Simulation summary

Crystal	Space group	Theory	Sliding barrier ΔE$_{slide}$ [meV/Å²]	Sliding barrier ΔE$_{slide}$ (larger value if there are two inequivalent gaps) [meV/Å²]
Ta$_2$CSeS	P321	r2SCAN+rVV10	0.12	0.24
TiTeSe	P3m1	r2SCAN+rVV10	2.86	2.86
alpha-germanium selenide	-	r2SCAN+D4	5.80	5.80